Computed values

When an isolated sheet of CoSeS [P3m1] (3-layer slab) is calculated with TM, the mean density of states in a window of roughly ±0.2 eV centred on EF is 0.619 states/eV per atom. When HfTi2Te6 [P-31m] (+2.4% biaxial strain in the (0001) plane) is calculated with HSE06+D3(BJ) (remark: doubtful: the average over energy may be far from the value at the Fermi level itself, and can even change the other way), the mean density of states in a window of roughly ±0.2 eV centred on EF is 0.211 states/eV per atom. We ran PBEsol on NdFeSi3 [I4mm] and found that its mean density of states in a window of roughly ±0.2 eV centred on EF is 1.435 states/eV per atom, its spin polarization near the Fermi level is 69.81 % and its maximum local spin moment is 3.049 μB. When CoLaP [I41md] (+1.6% biaxial (001) strain at constant perpendicular cell length) is calculated with HSE06, the mean density of states in a window of roughly ±0.2 eV centred on EF is 0.533 states/eV per atom, the strain energy is 7.802 meV atom⁻¹ and the average in-plane normal stress (+ tensile, − compressive) is 4.038 GPa. We ran SCAN on PdZr [P4/nmm] (using the NbPd cell parameters) and found that its mean density of states in a window of roughly ±0.2 eV centred on EF is 0.726 states/eV per atom. When Ti2V3Cu [R-3m] is calculated with HSE06, the mean density of states in a window of roughly ±0.2 eV centred on EF is 0.825 states/eV per atom, the Hill shear modulus is 70.81 GPa, the VRH-averaged elastic modulus E is 186.2 GPa, the elastic stiffness constant C11 is 249.6 GPa, the elastic stiffness constant C12 is 138.3 GPa and the elastic stiffness constant C13 is 104.8 GPa. We ran HSE06 on the (10-10) surface of LaY2In6 [P6/mmm] (7.4 Å film) (remark: doubtful) and found that its mean density of states in a window of roughly ±0.2 eV centred on EF is 0.518 states/eV per atom. When Fe4Pd3Ni [I4/mmm] (-1.6% biaxial strain in the (001) plane) is calculated with r²SCAN, the mean density of states in a window of roughly ±0.2 eV centred on EF is 0.538 states/eV per atom, the spin polarization near the Fermi level is -53.72 % and the maximum local spin moment is 3.042 μB.